DFT results

SrMg5Ge3 (Cmcm, No. 63) / r²SCAN / threshold photon energy ħω_ib for interband absorption 0.92 eV / fraction of incident sunlight absorbed by an opaque specimen 49 % / light transmittance τ_v of a 10 nm layer 14 % / width of the hyperbolic frequency range 0.00 eV / average imaginary part of the interband relative permittivity (800–2500 nm) 3.8
HfTe2 (hafnium ditelluride) (P63mc, No. 186) / r²SCAN+rVV10 / threshold photon energy ħω_ib for interband absorption 0.83 eV / plasmonic quality factor −ε_1/ε_2 at 633 nm 0.25 / fraction of incident sunlight absorbed by an opaque specimen 57 % / width of the hyperbolic frequency range 0.00 eV / average imaginary part of the interband relative permittivity (800–2500 nm) 8.9
AgRhSe4 (P2/m) / r²SCAN / threshold photon energy ħω_ib for interband absorption 0.44 eV / fraction of incident sunlight absorbed by an opaque specimen 51 % / width of the hyperbolic frequency range 0.00 eV / average imaginary part of the interband relative permittivity (800–2500 nm) 18
CrFeRuGe (F-43m, No. 216) / r²SCAN / threshold photon energy ħω_ib for interband absorption 0.42 eV / fraction of incident sunlight absorbed by an opaque specimen 42 % / light transmittance τ_v of a 10 nm layer 13 % / average imaginary part of the interband relative permittivity (800–2500 nm) 27